{"formula": "OsRuTe4 (110) surface", "sg": "P2/m", "case": "6.4 Å film", "xc": "PBEsol", "computed band gap [eV]": 0.00}
{"formula": "CSi2", "sg": "Imm2", "xc": "r2SCAN", "computed band gap [eV]": 0.00}
{"formula": "Gd2H2Br3Cl", "sg": "P3m1", "xc": "HSE06", "computed band gap [eV]": 4.77}
{"formula": "Ta6Co7", "sg": "R-3m", "xc": "r2SCAN", "computed band gap [eV]": 0.00}